First-principles data

- silver molybdate (Fd-3m, cubic): DFT (LDA) (remark: the highest of several) LO phonon at Γ 846 cm⁻¹
- vacancy-ordered double perovskite cesium tin(IV) iodide: B3LYP (remark: the highest of several) LO phonon at Γ 162 cm⁻¹